Calculated properties

At the PBEsol+DMFT level, V₂AuAl (I4/mmm) shows an electronic specific heat coefficient of 8.864 mJ/(mol K²).